Calculated properties

ScGe2SbTe5 in P3m1
functional: rev-vdW-DF2
unit cell volume (Z = 1): 262.5 Å³
volume per atom: 29.16 Å³

MoWO<sub>6</sub> in Amm2
functional: vdW-DF-cx
conventional cell volume (16 atoms): 199.5 Å³
volume per atom: 12.47 Å³

AlAuAgAsS<sub>4</sub> in P1
functional: DFT (r2SCAN)
conventional cell volume: 178.7 Å³
number of atoms in the cell: 8
volume per atom: 22.34 Å³

LiNa2F6 in P321
functional: SevenNet-0 (machine-learned potential)
volume of the conventional unit cell: 110.4 Å³
number of atoms in the cell: 9
volume per atom: 12.27 Å³

In<sub>3</sub>Hg<sub>2</sub>CdSb<sub>3</sub>Te<sub>3</sub> in Cm
functional: hybrid DFT (HSE06)
unit-cell volume (Z = 2): 845.9 Å³

rock-salt TaC in Fm-3m
functional: DFT (r2SCAN)
conventional cell volume: 88.83 Å³
number of atoms in the cell: 8

AlGaSb2O8 in Cm
functional: DFT (PBEsol)
conventional cell volume: 293.6 Å³
number of formula units Z: 2

Ni<sub>5</sub>S<sub>8</sub> in C2/m
functional: DFT (r2SCAN)
volume of the unit cell (26 atoms): 387.6 Å³